Simulation summary

compound  space group  system  functional  lowest optical-branch frequency at the BZ center (negative for an imaginary mode) [cm^-1]
Cu2 S1 Te2  C2/m, #12  -1.5% biaxial strain parallel to (001)  GGA-PBEsol  34.48